First-principles data

| Formula | Space group | Theory | Result |
|---|---|---|---|
| Th2Zn17-type Y2Fe17 | - | DFT-r2SCAN | volume of the unit cell (hexagonal axes, 57 atoms) 783.8 Å³ |
| In3B5N8 | P3m1 | PBE+D3(BJ) | unit-cell volume (16 atoms) 182.2 Å³; volume per atom 11.39 Å³ |
| 3R-MoSSe | R3m | DFT (LDA) | unit cell volume (hexagonal axes) 162.9 Å³; number of formula units Z 3 |
| L12 FePd3 | Pm-3m | MACE-MPA-0 (a learned potential that was trained on PBE), at its own relaxed structure and not DFT's | unit cell volume 59.20 Å³; number of formula units Z 1; volume per atom 14.80 Å³ |
| In2Al2S5O | C2 | SevenNet-0 (machine-learned potential) | unit cell volume (20 atoms) 368.7 Å³; volume per atom 18.43 Å³ |
| potassium strontium bismuth bromide KSrBiBr2 | P4/nmm | r2SCAN+rVV10 | unit cell volume (10 atoms) 327.4 Å³ |
| silver titanium tantalum sulfide AgTiTa6S14 | P6_3/m | DFT-r2SCAN | cell volume 901.6 Å³; number of formula units Z 2 |
| Ge7SiC8 | P3m1 | GFN1-xTB (tight binding) | volume of the conventional unit cell 211.1 Å³; number of formula units Z 1 |
| Ag2CuRu intermetallic | P3m1 | DFT-PBEsol | volume of the conventional unit cell (4 atoms) 58.08 Å³ |
| thallium chromium vanadium iodide TlCrVI6 | P312 | DFT-PBEsol | unit-cell volume (Z = 1) 326.1 Å³; volume per atom 36.23 Å³ |
| GeSi3 | R3m | MACE-MPA-0 (machine-learned potential) | cell volume V (hexagonal axes, 12 atoms) 253.0 Å³ |
| CsCl-type LiHg | Pm-3m | PBE+D3(BJ) | cell volume (2 atoms) 34.13 Å³; volume per atom 17.06 Å³ |
| ruthenium phosphide RuP3 | P-1 | DFT-r2SCAN | cell volume V 244.8 Å³; number of formula units Z 4; volume per atom 15.30 Å³ |
| GaSiO3 | C2/c | r2SCAN+rVV10 | conventional cell volume 442.4 Å³; number of atoms in the cell 40 |
| CoIn2Te4 | C2 | DFT-r2SCAN | volume of the conventional unit cell (Z = 2) 472.2 Å³ |
| Hf2TeS3 | P-3m1 | rev-vdW-DF2 | unit cell volume 285.2 Å³; number of formula units Z 2 |